r²SCAN run on Na2CdCl4 (Pbam) finished: vibrational Helmholtz free energy at 50 K = 25 meV atom⁻¹, vibrational Helmholtz free energy at 100 K = 20 meV atom⁻¹, vibrational Helmholtz free energy at 200 K = -3 meV atom⁻¹, vibrational Helmholtz free energy at 298 K = -37 meV atom⁻¹, vibrational Helmholtz free energy at 600 K = -185 meV atom⁻¹, vibrational Helmholtz free energy at 1000 K = -441 meV atom⁻¹